The P interstitial (P_{i}) in Co3S4 (tricobalt tetrasulfide) in Fd-3m was studied in r2SCAN (remark: with one Co atom pushed out of its site, may include the filling of a band), where its binding energy of a single interstitial P atom equals -1.53 eV.